At the DFT-r2SCAN level, Ta₁₃Sn₃ (Pmmm) shows a magnetic moment per formula unit of 0.00 μB.

According to DFT (LDA), Hf₂ZrCo₃ (P4/mmm) (remark: doubtful) has a total magnetic moment per formula unit of 0.00 μB.

According to DFT-r2SCAN, YCu₄Al₈ (I4/mmm) has a net magnetic moment of 0.00 μB per formula unit.

At the DFT-r2SCAN level, PbZn₈Ge₃O₁₆ (P2) shows a total magnetic moment per formula unit of 0.00 μB.

At the DFT-r2SCAN level, Y₂GaN₃ (C2/c) shows a magnetic moment of 0.00 μB/formula unit.

According to DFT-r2SCAN, CaCo₃Cu₅ (P3m1) (remark: the magnetic order is undecided) has a net magnetic moment of 5.42 μB/formula unit.

According to DFT-r2SCAN, Fe₃Ni₂Sb₄ (P4₂/m) has a magnetic moment of 0.00 μB/formula unit.

According to BEEF-vdW, Ba₂HfFeO₆ (Fm-3m) (remark: other calculations of this phase find no net moment) has a total spin moment per formula unit of 4.00 μB.

At the r2SCAN+rVV10 level, Mg₅Sb₂Br₄ (C2) shows a total spin moment of 0.00 μB per formula unit.

At the optB86b-vdW level, PdSiS₃ (C2/m) shows a magnetic moment of 0.00 μB per formula unit.

According to r2SCAN+rVV10, Mg₅Rh₃ (I4/mmm) has a magnetic moment per formula unit of 0.00 μB.

At the DFT-r2SCAN level, Mn₆FeZnN₂ (P4/mmm) (remark: the magnetic order is undecided) shows a magnetic moment of 0.00 μB/formula unit.

According to r2SCAN+rVV10, Na₂CeSnI₈ (P2/m) has a net moment per formula unit of 0.79 μB.

According to DFT-r2SCAN, GaTa₃N₆ (C2) has a total magnetic moment per formula unit of 0.00 μB.

According to DFT-r2SCAN, Hf₃HF₁₁ (Ibam) has a total magnetic moment of 0.00 μB/formula unit.

At the r2SCAN+U level, Mn₃VO₆ (C2) (remark: the magnetic order is undecided) shows a net magnetic moment of 0.00 μB per formula unit.